Task: estimate the DFT (r2SCAN) result for orthorhombic CrMnIr<sub>2</sub> (Pmm2).
Answer: absolute value of the spin moment μ<sub>S</sub> at the Cr site (SOC included) 2.68 μ_B and absolute value of the spin moment μ<sub>S</sub> at the Mn site (SOC included) 3.41 μ_B

Task: estimate the DFT (r2SCAN) result for NbNi2Pt6 (C2/m).
Answer: absolute value of the spin moment μ<sub>S</sub> at the Ni site (SOC included) 0.60 μ_B